Calculated properties

Formula; Symmetry; Method; Volume of the conventional unit cell (hexagonal axes) [Å³]; Number of formula units Z
In2GaAlN4; R3m; PET-OMAD-S+D3(BJ) (machine-learned potential); 310.2; 3